We ran GGA-PBEsol on AgMg2InTe4 (I-42m) (carriers: holes, per-atom: 0.1) and found that its superconducting transition temperature at a doping of 0.1 holes per atom is 0.4 K, its superconducting Tc from an anisotropic calculation at a hole concentration of 0.1 per atom is 0.4 K, its electron-phonon coupling strength at a hole concentration of 0.1 per atom is 0.47 and its logarithmic average phonon frequency ω_log at 0.1 holes per atom is 4.5 meV.